DFT results

| formula | space group | theory | remark | result |
|---|---|---|---|---|
| α-cristobalite silicon dioxide | P4₁2₁2 | MACE-MPA-0 (machine-learned potential) | - | volume of the unit cell (12 atoms) 186.1 Å³ |
| Sc₂MgZr | P4mm | DFT (r2SCAN) | - | unit cell volume (4 atoms) 95.12 Å³ |
| S (sulphur) | C2/m | PET-MAD-S 1.6 (machine-learned potential) | - | volume of the unit cell (6 atoms) 119.0 Å³; volume per atom 19.83 Å³ |
| Ti₃B₅C | P6̄2m | DFT (r2SCAN) | - | cell volume 74.88 Å³; number of formula units Z 1 |
| Sc₂SbS | R3̄m | r²SCAN+rVV10 | - | unit-cell volume (hexagonal axes, Z = 3) 252.8 Å³; volume per atom 21.07 Å³ |
| La₂Zn₂In | P4/mbm | DFT-PBEsol | - | unit cell volume 244.4 Å³; number of atoms in the cell 10; volume per atom 24.44 Å³ |
| KAlO₂ (potassium aluminate) | I4̄2d | DFT (r2SCAN) | - | conventional cell volume 229.6 Å³; number of atoms in the cell 16 |
| SnTe (tin(II) telluride) | I4₁md | DFT (LDA) | - | unit cell volume (Z = 4) 249.3 Å³; volume per atom 31.17 Å³ |
| Cs3V13O28F12 | I-43m | DFT (r2SCAN) | - | cell volume (Z = 2) 1652 Å³ |
| Pb₃ZrTi₂O₉ | P4mm | SevenNet-l3i5 (machine-learned potential) | doubtful: it relaxed to a cell whose proportions differ from the given one's by over 8% | unit cell volume 217.6 Å³; number of formula units Z 1 |
| NaLiY2Se4 | Cm | DFT-PBEsol | - | conventional cell volume 375.1 Å³; number of formula units Z 2 |
| Al₃GaAs₄ | P4̄3m | DFT-PBE | - | unit cell volume 188.8 Å³; number of formula units Z 1; volume per atom 23.60 Å³ |
| AlSb (aluminum antimonide) | - | PET-OMAD-S (machine-learned potential) | - | cell volume V 233.2 Å³; number of formula units Z 4 |
| W₂SSe₂Te | P3m1 | vdW-DF-C09 | - | unit cell volume 124.6 Å³; number of atoms in the cell 6 |
| Zr₂Cu₂Si₃ | P4/nmm | DFT (r2SCAN) | - | unit cell volume 217.3 Å³; number of formula units Z 2 |
| GdAgAl₃ | I4mm | DFT-PBEsol | - | unit cell volume (Z = 2) 194.8 Å³ |